Simulation summary

Within DFT (r2SCAN), Mo₂BP in P6₃/mmc is found to have a density of 7.55 g/cm³, an energy above competing phases of 186 meV/atom, a cohesive energy of 5.64 eV/atom and a states at Fermi level of 0.55 per eV per atom.